When PaAsS4 (C2) is calculated with r2SCAN+rVV10, the valence-band density-of-states effective mass is 2.1 m₀, the valence band effective density of states N_v at room temperature is 7.7e+19 cm⁻³ and the splitting of the top two valence bands is 0.72 eV.
We ran r2SCAN+rVV10 on SmSBr (Pmmn) and found that its valence-band density-of-states effective mass is 1.8 m₀, its valence band effective density of states N_v at room temperature is 6e+19 cm⁻³ and its splitting of the top two valence bands is 0.16 eV.
When CuSbS2 (P-1) is calculated with r2SCAN+rVV10, the valence-band density-of-states effective mass is 1.7 m₀, the valence band effective density of states N_v at room temperature is 5.8e+19 cm⁻³ and the splitting of the top two valence bands is 0.41 eV.
When KAl2(PO4)2F·4H2O (Pba2) is calculated with r2SCAN+rVV10, the valence-band density-of-states effective mass is 21 m₀, the valence band effective density of states N_v at room temperature is 2.3e+21 cm⁻³ and the splitting of the top two valence bands is 0.00 eV.